DFT results

tetragonal Fe4Ni (space group I4/m), transition: Curie; r2SCAN linear response; Curie temperature T_C in the mean-field approximation (linear-response method): 2420 K; Weiss temperature from linear-response exchange parameters: 2420 K; spin-wave bandwidth (linear response): 726 meV; magnon stiffness (linear response): 470 meV Å²